r2SCAN + SOC run on orthorhombic Cs2 Te2 (Pbam), n-type carriers (remark: The undoped crystal's own electrons and holes change the coefficient by 10 μV/K or more up to 10¹⁸ per cm³ at 900 K, and the second set's often at heavier doping and lower temperature too. Those values hang on the gap, and on giving electrons and holes the same relaxation time. r2SCAN usually makes a gap too narrow. HSE06 gives these bands a gap of 1.74 eV) finished: S at carrier concentration 1e+18 cm⁻³ and T = 900 K = -700 uV/K, S at carrier concentration 1e+19 cm⁻³ and T = 900 K = -543 uV/K, S at carrier concentration 1e+20 cm⁻³ and T = 900 K = -346 uV/K, S at carrier concentration 1e+21 cm⁻³ and T = 900 K = -156 uV/K
DFT (r2SCAN) run on cubic Ba4 Cu3 O9 Sc1 (Pm-3n), for T = 300 K finished: frequency ω at which the normalized cumulative κ_L reaches 50% = 61 cm^-1, frequency ω at which the normalized cumulative κ_L reaches 90% = 149 cm^-1
r2SCAN+rVV10 with HSE06 band edges run on orthorhombic As3 Ga5 Se3 (Pmm2), N_{Se} defect, lattice site 2h, frac. coords 0.5 0.35 0.28, in the growth limit where the defect forms most readily (remark: further charges may be stable) finished: defect formation energy at mid-gap = 1.75 eV
HSE06 + SOC run on triclinic O14 P4 Rh2 Sr1 (P-1), p-type transport finished: S at carrier concentration 1e+18 cm⁻³ and T = 900 K = 775 uV/K, S at carrier concentration 1e+19 cm⁻³ and T = 900 K = 577 uV/K, S at carrier concentration 1e+20 cm⁻³ and T = 900 K = 378 uV/K, S at carrier concentration 1e+21 cm⁻³ and T = 900 K = 182 uV/K